Q: What does r2SCAN+rVV10 give for Ca6N2Te3 (space group R-3c) (for T = 300 K)?
A: The frequency at which the normalised accumulated lattice thermal conductivity for 100 nm crystallites reaches 50% is 57 cm⁻¹ and the frequency at which the normalised accumulated lattice thermal conductivity for 100 nm crystallites reaches 90% is 192 cm⁻¹.

Task: estimate the r2SCAN result for LuY7O12 (space group I212121) (for T = 600 K).
Answer: frequency at which the normalised accumulated lattice thermal conductivity for 100 nm crystallites reaches 50% 67 cm⁻¹ and frequency at which the normalised accumulated lattice thermal conductivity for 100 nm crystallites reaches 90% 161 cm⁻¹

Task: estimate the r2SCAN result for MgZnS2 (space group Pna21) (for T = 300 K).
Answer: frequency at which the normalised accumulated lattice thermal conductivity for 100 nm crystallites reaches 50% 71 cm⁻¹ and frequency at which the normalised accumulated lattice thermal conductivity for 100 nm crystallites reaches 90% 155 cm⁻¹

Task: estimate the r2SCAN+rVV10 result for K3Ca2UTe6 (space group C2/m) (for T = 300 K).
Answer: frequency at which the normalised accumulated lattice thermal conductivity for 100 nm crystallites reaches 50% 42 cm⁻¹ and frequency at which the normalised accumulated lattice thermal conductivity for 100 nm crystallites reaches 90% 77 cm⁻¹